DFT results

Calculations on rhombohedral sodium indate (R-3m) (+1% uniaxial strain along [0001], other dimensions held) with PET-OMat-S (machine-learned potential) yield a strain energy per atom of 0.525 meV atom⁻¹ and a σ (uniaxial, tension positive) of 1.297 GPa.

Calculations on tetragonal CaPt2Zn2 intermetallic (I4/mmm) with GGA-PBEsol yield a mean atomic volume of 18.2 Å³ per atom.

With PBE0, we obtain for MgHgS2 (P-4m2) (-2% uniaxial strain along [001]) a computed minimum direct band gap of 2.869 eV.

Calculations on Ti4Be3Si3 (P21/m) with r²SCAN yield a rigidity modulus of 84 GPa and an E-modulus of 211 GPa.

Measurements on unstrained Mo (Im-3m) find a band gap of 0 eV (a metal, no gap). With DFT-LDA, we obtain for molybdenum (-1.6% biaxial strain in the (001) plane) a computed VBM–CBM gap of 0.00 eV.

Calculations on trigonal Mg2HfC2 (magnesium hafnium carbide) (P-3m1) with r2SCAN+rVV10 yield a mean atomic volume of 12.9 Å³ per atom.

Calculations on tetragonal KBa4Sb3O (I4/mcm) with G0W0 from r2SCAN (with r2SCAN's spin-orbit coupling added) yield a computed minimum direct band gap (G0W0+SOC) of 2.05 eV and a lowest direct bandgap relative to the fundamental bandgap (one-shot GW with spin-orbit interaction) of 0.06 eV.

In the lab, Ga0.75Al0.25As (alloy, F-43m) shows a band gap of 1.81 eV (film, 300 K, direct, reflectivity). With HSE06@PBE, we obtain for monoclinic Ga3AlAs4 (gallium aluminum arsenide) (Cm) (+0.5% biaxial strain in the (001) plane) a computed minimum direct band gap of 1.432 eV.

Calculations on NaCuO2 (C2/m) with r²SCAN yield a density ρ of 4.32 g/cm3 and a cohesive energy of 3.82 eV/atom.

With HSE06+D3, we obtain for hexagonal BiInTeSe2 (P63mc) a mean atomic volume of 27.3 Å³ per atom.

With GGA-PBEsol, we obtain for rhombohedral AlNbC (aluminum niobium carbide) (R3m) (remark: without LO-TO splitting) a highest-frequency Γ mode without LO–TO splitting of 638 cm^-1.

Calculations on Vac(Zn)[0] (site 1 of 3) in trigonal CdZn3S4 (cadmium zinc sulfide) (P3m1) (32-atom cell) with GGA-PBE (remark: doubtful: the moment doesn't fit the electron count, so bands are partly filled on this k-mesh) yield a net μ_spin per cell of 1.643 Bohr magnetons and a largest atomic spin magnetic moment of 0.180 Bohr magnetons.

With r2SCAN with the coupling to phonons, we obtain for orthorhombic Na2PdH3 (sodium palladium hydride) (Immm) an electronic specific heat coefficient γ calculated with r2SCAN of 2.16 mJ/(mol K²).

With HSE, we obtain for rhombohedral CaGa2As2 (calcium gallium arsenide) (R-3m) a computed VBM–CBM gap of 0.40 eV.

Calculations on Li2FeGaO4 (I-42m) with r²SCAN yield a computed VBM–CBM gap of 2.32 eV.

With r2SCAN+rVV10, we obtain for Cd2P3Cl (C2/c) a density ρ of 4.41 g/cm3, an energy relative to competing phases of -8 meV atom⁻¹ and a cohesive energy of 2.93 eV/atom.

With r2SCAN+rVV10, we obtain for orthorhombic LaMg2Pd intermetallic (Cmcm) a formation energy from the elements of -0.52 eV/atom.

With a fit to the RPA's screening (on r2SCAN's bands), we obtain for RbH (Pm-3m) an inverse range of the dielectric screening of 1.19 Å⁻¹.

With PBE+U, we obtain for monoclinic Cs6Ni2O5 (cesium nickel oxide) (C2/m) a largest atomic spin magnetic moment of 1.600 Bohr magnetons.

Calculations on Rb2Se3 (Cmc21) with GGA-PBE yield a computed smallest direct gap of 0.83 eV.

With r2SCAN+rVV10, we obtain for Cs6Cu3Cl10 (C2) a site magnetic moment (max.) of 0.33 Bohr magnetons, a magnetic polarization J of 0.02 T, a magnitude of the spin polarization at the Fermi level of 98 % and a ferromagnetic stabilization energy relative to the lowest competing magnetic order of 9 meV per magnetic atom.

Calculations on orthorhombic hafnium tritelluride (Pmmn) with rev-vdW-DF2 yield a net magnetization of 0.00 Bohr magnetons per atom.

Calculations on rhombohedral KNbO3 (R3m) (+1% uniaxial strain along [0001], other dimensions held) with PET-OMAD-S (machine-learned potential) yield a strain energy per atom of 0.894 meV atom⁻¹ and a σ (uniaxial, tension positive) of 2.170 GPa.

With r²SCAN, we obtain for triclinic Cd3Be(SCN)8 (P1) a density ρ of 2.08 g/cm3 and a cohesive energy of 4.61 eV/atom.